Simulation summary

When hexagonal LiZn2 (P63/mmc) is calculated with DFT (PBE), the cell volume V is 192.2 Å³ and the number of formula units Z is 4.

When monoclinic AgMo3 (P2/m) is calculated with MS-PBEl, the cell volume V is 63.76 Å³, the number of formula units Z is 1 and the volume per atom is 15.94 Å³.

When rhombohedral I2Se2Y3 (R-3m) is calculated with r²SCAN+rVV10, the cell volume V (hexagonal axes, 21 atoms) is 607.5 Å³ and the volume per atom is 28.93 Å³.

When trigonal AlF (P3) is calculated with r2SCAN meta-GGA, the cell volume V is 859.3 Å³ and the number of atoms in the cell is 66.